First-principles data

formula	space group	method	mean linear thermal expansion coefficient at 300 K [10⁻⁶/K]	mean Grüneisen parameter at 300 K	heat capacity at constant pressure at 300 K [J/(mol K)]	entropy at 298.15 K [J/(mol K)]
Rb6TeSe2	Immm	PET-OMAD-S (machine-learned potential)	27.24	1.253	228.96	483.03